DFT results

amorphous Al72Ge28 oxide
functional: r²SCAN+rVV10
remark: a learned potential made the glass
mass density ρm: 3.647 g/cm^3
Young's modulus E: 128.567 GPa
mean coordination of the cations: 4.575
average bond length d_avg: 1.809 Å
formation energy: -2.735 eV per atom

TaPt [Pmma], under uniaxial strain of +1% in the [001] direction
functional: EAM (force field)
remark: doubtful: it relaxed to a cell whose proportions differ from the given one's by over 8%
softest optical mode frequency at q = 0 (negative if unstable): -67.80 cm^-1

Ni3O4 [Cmmm], for T = 600 K
functional: r²SCAN+U
median vg of heat-carrying phonons along the κ_max direction: 3.0 km s⁻¹
median phonon lifetime (heat-carrying modes, κ_max direction): 3.3 ps

SmYV2O6 [P21/m]
functional: r²SCAN
shear modulus: 80 GPa
elastic modulus: 210 GPa

K2Ni3S4 [Fddd]
functional: r²SCAN shifted to the HSE06 gap
refractive index extrapolated to infinite wavelength: 2.43
clamped-ion dielectric permittivity ε(∞): 5.90
589 nm refractive index: 2.69
birefringence Δn at long wavelengths: 0.135
birefringence at 589 nm: 0.092
absorption threshold for vertical transitions at α = 1 μm⁻¹: 2.56 eV

Sc2GeSe4 [Fd-3m], Se vacancy, in the growth that favours it most
functional: r²SCAN+rVV10 with HSE06 band edges
energy of formation for net charge +2 with the electron chemical potential at the VBM: 1.76 eV
energy of formation for net charge +1 with the electron chemical potential at the VBM: 2.93 eV
energy of formation for net charge 0 with the electron chemical potential at the VBM: 4.15 eV

wurtzite ZnTe [P63mc], holes
functional: r²SCAN with spin–orbit coupling
peak relaxation-time-normalized power factor at room temperature with S at least 100 μV K⁻¹ in absolute value: 4.6 ×10¹⁰ W/(m K² s)

ThGeSe(101) slab [I4/mmm], outermost layer Se, subsurface Th
functional: r²SCAN
workfunction: 3.8 eV

Ti5Si3(10-10) [P63/mcm] grown on Ru2Si(010) [Pnma]
functional: r²SCAN+rVV10
ideal work of separation (W_sep): 5.01 J/m²
closest atomic contact across the interface: 2.33 Å
ΔΦ (Ti5Si3 relative to Ru2Si): -1.18 eV

LaS(100) [Fm-3m] grown on CaS(100) [Fm-3m]
functional: r²SCAN+rVV10
remark: this method failed a lab check: work of separation
ideal work of separation (W_sep): 1.37 J/m²

MgAgGa2 [I4/mmm]
functional: r²SCAN
Drude plasma frequency: 7.53 eV
r.m.s. Fermi speed: 11.3 ×10⁵ m/s
ρ·λ: 10.3 ×10⁻¹⁶ Ω m²
minimum plasma frequency: 6.44 eV
largest principal value of ωp: 8.01 eV
product of resistivity and electron mean free path along the most favourable axis: 9.36 ×10⁻¹⁶ Ω m²

Ba2CaGa [P4/mmm]
functional: r²SCAN
ratio of bulk modulus to shear modulus: 1.48
speed of longitudinal sound waves: 2.93 km s⁻¹
shear wave velocity: 1.75 km s⁻¹
average sound velocity: 1.93 km s⁻¹
TD: 163 K
theoretical minimum κL: 0.29 W m⁻¹ K⁻¹